Formula	Symmetry	Theory	Result
MgNi6Zn6	Immm	r2SCAN meta-GGA	3d orbital population per Ni atom (occupied states) 9.0; DOS-weighted average of E − E_F over occupied Ni 3d states -1.70 eV; 3d orbital population per Zn atom (occupied states) 10; DOS-weighted average of E − E_F over occupied Zn 3d states -7.33 eV
Ag₂ZnScF₇	Imm2	r2SCAN meta-GGA	4d orbital population per Ag atom (occupied states) 10; DOS-weighted average of E − E_VBM over occupied Ag 4d states -0.89 eV; 3d orbital population per Zn atom (occupied states) 10; DOS-weighted average of E − E_VBM over occupied Zn 3d states -3.83 eV; 3d orbital population per Sc atom (occupied states) 1.0; DOS-weighted average of E − E_VBM over occupied Sc 3d states -4.75 eV
Cs₂MoO₂S₂	C2/c	r2SCAN+rVV10	3p orbital population per S atom (occupied states) 4.8; DOS-weighted average of E − E_VBM over occupied S 3p states -1.27 eV
Rb₃Ba₂US₆	C2/m	r2SCAN+rVV10	4p orbital population per Rb atom (occupied states) 6.0; DOS-weighted average of E − E_VBM over occupied Rb 4p states -10.58 eV; 5p orbital population per Ba atom (occupied states) 6.0; DOS-weighted average of E − E_VBM over occupied Ba 5p states -12.08 eV; 6d orbital population per U atom (occupied states) 2.7; 5f orbital population per U atom (occupied states) 2.8
La₄CoBiSb	Cmcm	r2SCAN+rVV10	5d orbital population per La atom (occupied states) 2.2; DOS-weighted average of E − E_F over occupied La 5d states -2.16 eV; 4f orbital population per La atom (occupied states) 0.2; DOS-weighted average of E − E_F over occupied La 4f states -1.64 eV; 3d orbital population per Co atom (occupied states) 7.9; DOS-weighted average of E − E_F over occupied Co 3d states -2.30 eV
BiGaO₃	P2₁/c	r2SCAN meta-GGA	4p orbital population per Ga atom (occupied states) 0.7; DOS-weighted average of E − E_VBM over occupied Ga 4p states -3.66 eV; 2p orbital population per O atom (occupied states) 5.0; DOS-weighted average of E − E_VBM over occupied O 2p states -2.53 eV
Nb₁₀Ga₆N	P3̄1m	r2SCAN meta-GGA	2p orbital population per N atom (occupied states) 4.0; DOS-weighted average of E − E_F over occupied N 2p states -5.55 eV
NaPb₂BiCl₈	P2/m	r2SCAN+rVV10	3p orbital population per Cl atom (occupied states) 5.5; DOS-weighted average of E − E_VBM over occupied Cl 3p states -2.02 eV
C₄H₁₂Cl₄S₂Sn	P2₁/c	r2SCAN+rVV10	3p orbital population per S atom (occupied states) 4.0; 3p orbital population per Cl atom (occupied states) 5.5; DOS-weighted average of E − E_VBM over occupied Cl 3p states -1.31 eV
CuAuAl₂S₄	I4̄2m	r2SCAN meta-GGA	3d orbital population per Cu atom (occupied states) 9.8; DOS-weighted average of E − E_VBM over occupied Cu 3d states -1.61 eV; 5d orbital population per Au atom (occupied states) 9.7; DOS-weighted average of E − E_VBM over occupied Au 5d states -3.40 eV; 3p orbital population per Al atom (occupied states) 1.6; 3p orbital population per S atom (occupied states) 4.8
C₁₀H₁₀BrClN₂OS	P1̄	r2SCAN+rVV10	3p orbital population per Cl atom (occupied states) 5.2; DOS-weighted average of E − E_VBM over occupied Cl 3p states -2.93 eV
Cr₂Pd₉Bi	P4/mmm	r2SCAN meta-GGA	6p orbital population per Bi atom (occupied states) 2.9; DOS-weighted average of E − E_F over occupied Bi 6p states -4.67 eV
Rb3K3Te4S2	P-62m	r2SCAN+rVV10	5p orbital population per Te atom (occupied states) 4.8; DOS-weighted average of E − E_VBM over occupied Te 5p states -1.59 eV; 3p orbital population per S atom (occupied states) 4.8; DOS-weighted average of E − E_VBM over occupied S 3p states -2.27 eV
C₂₀H₃₄N₄O₁₈U₂	P1̄	r2SCAN+rVV10	2p orbital population per N atom (occupied states) 3.3; DOS-weighted average of E − E_VBM over occupied N 2p states -5.57 eV; 1s orbital population per H atom (occupied states) 0.6; DOS-weighted average of E − E_VBM over occupied H 1s states -5.66 eV; 6d orbital population per U atom (occupied states) 1.7; DOS-weighted average of E − E_VBM over occupied U 6d states -4.60 eV
ZrTaAl	Imma	r2SCAN meta-GGA	4d orbital population per Zr atom (occupied states) 2.9; DOS-weighted average of E − E_F over occupied Zr 4d states -1.47 eV; 5d orbital population per Ta atom (occupied states) 4.2; DOS-weighted average of E − E_F over occupied Ta 5d states -1.76 eV; 3p orbital population per Al atom (occupied states) 2.4; DOS-weighted average of E − E_F over occupied Al 3p states -2.68 eV
LiGaSiO₄	Pna2₁	r2SCAN meta-GGA	2p orbital population per O atom (occupied states) 5.1; DOS-weighted average of E − E_VBM over occupied O 2p states -2.05 eV